{"formula": "Zn₃SeS₂", "sg": "No. 9", "case": "self-trapped electron polaron", "xc": "r²SCAN", "remark": "no self-trapped carrier was found", "E_trap [eV]": 0.00}
{"formula": "K5H4Cl", "sg": "R-3m", "xc": "TPSS", "remark": "doubtful", "direction-averaged hole mass mh (harmonic mean) [m_0]": 3.436}
{"formula": "CuMg₅O₆", "sg": "No. 12", "xc": "r2SCAN and HSE06", "highest polar LO phonon frequency [cm-1]": 714}
{"formula": "Ni(111) on top of CaZrO₃(001) (orthorhombic perovskite structure)", "xc": "r2SCAN+rVV10 with HSE06 band edges", "electron injection barrier [eV]": 2.09}
{"formula": "RbLi₂BiBr₃Cl₃", "sg": "No. 1", "case": "-0.5% isotropic strain within the (100) plane", "xc": "r²SCAN", "elastic strain energy [meV per atom]": 0.122, "avg. in-plane stress (+ = tension) [GPa]": -0.122}
{"formula": "Mg₂CoNpO₆", "sg": "No. 146", "xc": "r2SCAN+U", "ab-plane hole mass [m_0]": 33, "mh* (∥ c) [m_0]": 31}
{"formula": "Eu₂FeH₆", "sg": "No. 225", "xc": "HSE06", "calculated band gap [eV]": 2.2}
{"formula": "LiCa₂AuN₂", "sg": "No. 136", "xc": "r²SCAN", "m*_DOS (electrons) [m_0]": 2.0, "Nc at 300 K [per cm³]": 7.3e+19, "CB1–CB2 separation [eV]": 0.00, "hole eff. mass [m_0]": 2.1, "m*_DOS,h [m_0]": 4.4, "effective DOS Nv (T = 300 K) [per cm³]": 2.3e+20}